Simulation summary

Formula & Space group & Functional & Result & experiment \\
\hline
LiSc4Sn3 & P-6c2 & DFT (PBE) & density 4.90 g/cm³; cohesive energy 4.03 eV/atom; states at Fermi level 0.67 per eV per atom & - \\
BaYCo$_{2}$O$_{5}$ & P4mm, no. 99 & r2SCAN+U & density 6.16 g/cm³; energy above competing phases 22 meV/atom; states at Fermi level 0.10 per eV per atom & - \\
K2CuAuI4 & Fmm2 & r2SCAN+rVV10 & density 4.76 g/cm³; cohesive energy 2.80 eV/atom & - \\
antiperovskite La$_{3}$SnN & - & DFT (r2SCAN) & density 6.83 g/cm³; cohesive energy 5.11 eV/atom; states at Fermi level 0.63 per eV per atom & - \\
CsAs & P212121 & r2SCAN+rVV10 & density 4.59 g/cm³; energy above competing phases -10 meV/atom; cohesive energy 2.54 eV/atom & - \\
Li$_{2}$AgB$_{2}$ & R$\bar{3}$m, no. 166 & r2SCAN+rVV10 & density 4.11 g/cm³; cohesive energy 3.95 eV/atom; states at Fermi level 0.176 per eV per atom & - \\
Ca$_{2}$BeAs$_{2}$ & Cmce, no. 64 & DFT (r2SCAN) & density 3.13 g/cm³; energy above competing phases 154 meV/atom; cohesive energy 3.71 eV/atom & - \\
K$_{2}$YGaTe$_{4}$ & I$\bar{4}$, no. 82 & DFT (r2SCAN) & density 3.78 g/cm³; energy above competing phases 180 meV/atom; cohesive energy 3.30 eV/atom & - \\
BiMg2InO6 & R3 & DFT (r2SCAN) & density 6.61 g/cm³; energy above competing phases -4 meV/atom; cohesive energy 4.51 eV/atom & - \\
UPtGa2 & Cmcm & DFT (PBE) & density 12.72 g/cm³; energy above competing phases 36 meV/atom; cohesive energy 4.78 eV/atom; states at Fermi level 1.30 per eV per atom & - \\
B33 ZrAl & - & DFT (PBEsol) & density 5.11 g/cm³; states at Fermi level 0.66 per eV per atom & density 5.022 g/cm³ (X-ray density) \\
MgP$_{2}$N$_{4}$ & Pc, no. 7 & DFT (r2SCAN) & density 3.11 g/cm³; energy above competing phases 8 meV/atom; cohesive energy 4.79 eV/atom & - \\
LiCoGeO$_{4}$ & P4$_{1}$22, no. 91 & r2SCAN+U & density 5.16 g/cm³; energy above competing phases -44 meV/atom & - \\
SrInSn & P6$_{3}$mc, no. 186 & hybrid DFT (HSE06) & density 5.48 g/cm³ & - \\
ZrSn$_{2}$S$_{6}$ & P$\bar{3}$1m, no. 162 & DFT (r2SCAN) & density 3.88 g/cm³; cohesive energy 4.18 eV/atom & - \\
GeClF & P21/c & r2SCAN+rVV10 & density 3.25 g/cm³; energy above competing phases 31 meV/atom; cohesive energy 3.65 eV/atom & - \\